According to HSE06 with spin–orbit coupling, the strontium carbide Sr₂C₃ (space group Fdd2, no. 43) has an undoped thermopower S at 900 K with relaxation time inversely proportional to the DOS of 116 uV/K.

At the r2SCAN with spin–orbit coupling level, the indium telluride In₇Te₁₀ (space group R32, no. 155) (remark: The undoped crystal's own electrons and holes change the coefficient by 10 μV/K or more up to 10¹⁸ per cm³ at 900 K, and the second set's often at heavier doping and lower temperature too. Those values hang on the gap, and on giving electrons and holes the same relaxation time. r2SCAN usually makes a gap too narrow. In the DFT code and without spin-orbit coupling, HSE06 gives these bands a gap of 1.72 eV) shows an undoped thermopower S at 600 K with relaxation time inversely proportional to the DOS of -358 uV/K.

According to r2SCAN with spin–orbit coupling, the gallium aluminum telluride GaAl₂Te₃ (space group C2/m, no. 12) has an undoped thermopower S at 900 K with relaxation time inversely proportional to the DOS of 61 uV/K.

At the HSE06 hybrid DFT level, the erbium nickel arsenide Er₂NiAs₂ (space group P6₃/mmc, no. 194) shows an undoped thermopower S at 300 K with relaxation time inversely proportional to the DOS of 23 uV/K, an undoped thermopower S at 600 K with relaxation time inversely proportional to the DOS of 18 uV/K and an undoped thermopower S at 900 K with relaxation time inversely proportional to the DOS of 17 uV/K.

At the r2SCAN with spin–orbit coupling level, the Pr-Au-Sn compound PrAuSn (space group P6₃mc, no. 186) (remark: The undoped crystal's own electrons and holes change the coefficient by 10 μV/K or more up to 10²⁰ per cm³ at 300 K, up to 10²⁰ at 600 K and up to 10²⁰ at 900 K, and the second set's often at heavier doping and lower temperature too. Those values, of which some even have their sign reversed, hang on the overlap, and on giving electrons and holes the same relaxation time. r2SCAN can close a real gap. In the DFT code and without spin-orbit coupling, HSE06 gives these bands no gap) shows an undoped thermopower S at 300 K with relaxation time inversely proportional to the DOS of 108 uV/K, an undoped thermopower S at 600 K with relaxation time inversely proportional to the DOS of 62 uV/K and an undoped thermopower S at 900 K with relaxation time inversely proportional to the DOS of 37 uV/K.

At the HSE06 with spin–orbit coupling level, HgSnS (space group P3m1) shows an undoped thermopower S at 300 K with relaxation time inversely proportional to the DOS of -587 uV/K, an undoped thermopower S at 600 K with relaxation time inversely proportional to the DOS of -275 uV/K and an undoped thermopower S at 900 K with relaxation time inversely proportional to the DOS of -167 uV/K.

According to r2SCAN with spin–orbit coupling, ordered Mg₀.₇₅Hg₀.₂₅O (space group Cmmm, no. 65) (remark: The undoped crystal's own electrons and holes change the coefficient by 10 μV/K or more up to 10¹⁸ per cm³ at 900 K, and the second set's often at heavier doping and lower temperature too. Those values hang on the gap, and on giving electrons and holes the same relaxation time. r2SCAN usually makes a gap too narrow. HSE06 gives these bands a gap of 2.09 eV) has an undoped thermopower S at 900 K with relaxation time inversely proportional to the DOS of -658 uV/K.

According to r2SCAN with spin–orbit coupling, TlGaSe2 (space group I4/mcm) (remark: The undoped crystal's own electrons and holes change the coefficient by 10 μV/K or more up to 10¹⁸ per cm³ at 600 K and up to 10¹⁹ at 900 K, and the second set's often at heavier doping and lower temperature too. Those values hang on the gap, and on giving electrons and holes the same relaxation time. r2SCAN usually makes a gap too narrow. HSE06 gives these bands a gap of 0.73 eV) has an undoped thermopower S at 300 K with relaxation time inversely proportional to the DOS of -718 uV/K, an undoped thermopower S at 600 K with relaxation time inversely proportional to the DOS of -368 uV/K and an undoped thermopower S at 900 K with relaxation time inversely proportional to the DOS of -264 uV/K.

At the HSE06 with spin–orbit coupling level, the strontium indium phosphide SrIn₂P₂ (space group P6₃/mmc, no. 194) shows an undoped thermopower S at 600 K with relaxation time inversely proportional to the DOS of -608 uV/K and an undoped thermopower S at 900 K with relaxation time inversely proportional to the DOS of -209 uV/K.

At the HSE06 with spin–orbit coupling level, Ca3GeN3 (space group R-3) shows an undoped thermopower S at 900 K with relaxation time inversely proportional to the DOS of -654 uV/K.

At the r2SCAN with spin–orbit coupling level, the lanthanum phosphide LaP₂ (space group Cc, no. 9) (remark: The undoped crystal's own electrons and holes change the coefficient by 10 μV/K or more up to 10¹⁸ per cm³ at 600 K and up to 10¹⁹ at 900 K, and the second set's often at heavier doping and lower temperature too. Those values, of which some even have their sign reversed, hang on the gap, and on giving electrons and holes the same relaxation time. r2SCAN usually makes a gap too narrow. HSE06 gives these bands a gap of 1.02 eV) shows an undoped thermopower S at 600 K with relaxation time inversely proportional to the DOS of -439 uV/K and an undoped thermopower S at 900 K with relaxation time inversely proportional to the DOS of -362 uV/K.

According to HSE06 with spin–orbit coupling, AgBiTe2 (space group R-3m) has an undoped thermopower S at 300 K with relaxation time inversely proportional to the DOS of -16 uV/K, an undoped thermopower S at 600 K with relaxation time inversely proportional to the DOS of -53 uV/K and an undoped thermopower S at 900 K with relaxation time inversely proportional to the DOS of -45 uV/K.

According to HSE06 with spin–orbit coupling, AsP₃ (space group Cm, no. 8) has an undoped thermopower S at 300 K with relaxation time inversely proportional to the DOS of -488 uV/K, an undoped thermopower S at 600 K with relaxation time inversely proportional to the DOS of -168 uV/K and an undoped thermopower S at 900 K with relaxation time inversely proportional to the DOS of -71 uV/K.

At the HSE06 with spin–orbit coupling level, Ag₆O₆Te (space group R3̄, no. 148) shows an undoped thermopower S at 900 K with relaxation time inversely proportional to the DOS of -659 uV/K.

At the r2SCAN with spin–orbit coupling level, InGa7Sb8 (space group F-43m) (remark: The undoped crystal's own electrons and holes change the coefficient by 10 μV/K or more up to 10¹⁸ per cm³ at 300 K, up to 10¹⁹ at 600 K and up to 10¹⁹ at 900 K, and the second set's often at heavier doping and lower temperature too. Those values, of which some even have their sign reversed, hang on the gap, and on giving electrons and holes the same relaxation time. r2SCAN usually makes a gap too narrow. HSE06 gives these bands a gap of 0.42 eV) shows an undoped thermopower S at 300 K with relaxation time inversely proportional to the DOS of -68 uV/K, an undoped thermopower S at 600 K with relaxation time inversely proportional to the DOS of -30 uV/K and an undoped thermopower S at 900 K with relaxation time inversely proportional to the DOS of -26 uV/K.

According to r2SCAN with spin–orbit coupling, BaCu₂S₃SeSn (space group P1, no. 1) (remark: The undoped crystal's own electrons and holes change the coefficient by 10 μV/K or more up to 10¹⁸ per cm³ at 900 K, and the second set's often at heavier doping and lower temperature too. Those values hang on the gap, and on giving electrons and holes the same relaxation time. r2SCAN usually makes a gap too narrow. HSE06 gives these bands a gap of 1.97 eV) has an undoped thermopower S at 600 K with relaxation time inversely proportional to the DOS of -953 uV/K and an undoped thermopower S at 900 K with relaxation time inversely proportional to the DOS of -628 uV/K.

At the r2SCAN with spin–orbit coupling level, 2H-PbI2 (space group P-3m1) shows an undoped thermopower S at 900 K with relaxation time inversely proportional to the DOS of -832 uV/K.

According to r2SCAN with spin–orbit coupling, the sodium gold oxide NaAuO₂ (space group Cmcm, no. 63) has an undoped thermopower S at 900 K with relaxation time inversely proportional to the DOS of -745 uV/K.

According to r2SCAN with spin–orbit coupling, ordered AlSb₀.₅P₀.₅ (space group P4̄m2, no. 115) (remark: The undoped crystal's own electrons and holes change the coefficient by 10 μV/K or more up to 10¹⁸ per cm³ at 900 K, and the second set's often at heavier doping and lower temperature too. Those values hang on the gap, and on giving electrons and holes the same relaxation time. r2SCAN usually makes a gap too narrow. HSE06 gives these bands a gap of 1.05 eV) has an undoped thermopower S at 600 K with relaxation time inversely proportional to the DOS of -178 uV/K and an undoped thermopower S at 900 K with relaxation time inversely proportional to the DOS of -221 uV/K.

According to r2SCAN with spin–orbit coupling, the strontium tin oxide Sr₄Sn₄O₁₁ (space group Pm, no. 6) (remark: The undoped crystal's own electrons and holes change the coefficient by 10 μV/K or more up to 10¹⁹ per cm³ at 600 K and up to 10²⁰ at 900 K, and the second set's often at heavier doping and lower temperature too. Those values, of which some even have their sign reversed, hang on the gap, and on giving electrons and holes the same relaxation time. r2SCAN usually makes a gap too narrow. HSE06 gives these bands a gap of 0.64 eV) has an undoped thermopower S at 300 K with relaxation time inversely proportional to the DOS of -528 uV/K, an undoped thermopower S at 600 K with relaxation time inversely proportional to the DOS of -299 uV/K and an undoped thermopower S at 900 K with relaxation time inversely proportional to the DOS of -222 uV/K.

At the HSE06 with spin–orbit coupling level, ordered In₁.₅Al₀.₅F₃ (space group Fmmm, no. 69) shows an undoped thermopower S at 900 K with relaxation time inversely proportional to the DOS of -193 uV/K.

According to HSE06 with spin–orbit coupling, Ca₃S₂Te (space group P3̄m1, no. 164) has an undoped thermopower S at 900 K with relaxation time inversely proportional to the DOS of -50 uV/K.

At the HSE06 with spin–orbit coupling level, InGa3As4 (space group P-43m) shows an undoped thermopower S at 600 K with relaxation time inversely proportional to the DOS of -728 uV/K and an undoped thermopower S at 900 K with relaxation time inversely proportional to the DOS of -475 uV/K.

According to r2SCAN with spin–orbit coupling, the calcium indium nitride Ca₄In₂N (space group I4₁/amd, no. 141) (remark: The undoped crystal's own electrons and holes change the coefficient by 10 μV/K or more up to 10²⁰ per cm³ at 300 K, up to 10²¹ at 600 K and up to 10²¹ at 900 K, and the second set's often at heavier doping and lower temperature too. Those values hang on the overlap, and on giving electrons and holes the same relaxation time. r2SCAN can close a real gap. HSE06 gives these bands no gap) has an undoped thermopower S at 300 K with relaxation time inversely proportional to the DOS of -15 uV/K.

According to r2SCAN with spin–orbit coupling, Se (space group C222₁, no. 20) has an undoped thermopower S at 900 K with relaxation time inversely proportional to the DOS of -87 uV/K.

At the r2SCAN with spin–orbit coupling level, the barium palladium oxide Ba₄PdO₆ (space group R3̄c, no. 167) shows an undoped thermopower S at 900 K with relaxation time inversely proportional to the DOS of 853 uV/K.

At the r2SCAN with spin–orbit coupling level, B₃₆CCa₃Si₉ (space group R3m, no. 160) shows an undoped thermopower S at 900 K with relaxation time inversely proportional to the DOS of -839 uV/K.

At the HSE06 with spin–orbit coupling level, SnS (space group P-1) shows an undoped thermopower S at 600 K with relaxation time inversely proportional to the DOS of -531 uV/K and an undoped thermopower S at 900 K with relaxation time inversely proportional to the DOS of -424 uV/K.

At the HSE06 with spin–orbit coupling level, CuGe₂P₃ (space group Cc, no. 9) shows an undoped thermopower S at 300 K with relaxation time inversely proportional to the DOS of -336 uV/K, an undoped thermopower S at 600 K with relaxation time inversely proportional to the DOS of -275 uV/K and an undoped thermopower S at 900 K with relaxation time inversely proportional to the DOS of -206 uV/K.

According to HSE06 with spin–orbit coupling, Sb2Se3 (space group Fdd2) has an undoped thermopower S at 300 K with relaxation time inversely proportional to the DOS of -312 uV/K, an undoped thermopower S at 600 K with relaxation time inversely proportional to the DOS of -194 uV/K and an undoped thermopower S at 900 K with relaxation time inversely proportional to the DOS of -143 uV/K.

According to HSE06 with spin–orbit coupling, ordered W₀.₇₅Mo₀.₂₅SeS (space group P6̄m2, no. 187) has an undoped thermopower S at 600 K with relaxation time inversely proportional to the DOS of 172 uV/K and an undoped thermopower S at 900 K with relaxation time inversely proportional to the DOS of 75 uV/K.

At the HSE06 hybrid DFT level, DyCuSn (space group P63mc) shows an undoped thermopower S at 300 K with relaxation time inversely proportional to the DOS of 8 uV/K, an undoped thermopower S at 600 K with relaxation time inversely proportional to the DOS of 20 uV/K and an undoped thermopower S at 900 K with relaxation time inversely proportional to the DOS of 29 uV/K.